First-principles data

Crystal & Symmetry & Case & Theory & Formation enthalpy [eV atom⁻¹] & experiment \\
\hline
rhombohedral Al$_4$Ti$_3$C$_6$ & R$\bar{3}$m, No. 166 & - & DFT (r2SCAN) & -0.6 & - \\
rhombohedral Gd$_3$CuO$_6$ & R$\bar{3}$, No. 148 & - & r2SCAN+U+rVV10 & -2.9 & - \\
Pb0.933Sn0.067Se & Fm-3m & random alloy & r2SCAN+rVV10 & -0.7 & - \\
cubic SrB$_6$ & Pm$\bar{3}$m, No. 221 & - & LAK & -0.5 & formation enthalpy -50.4 kcal/mol (298 K) \\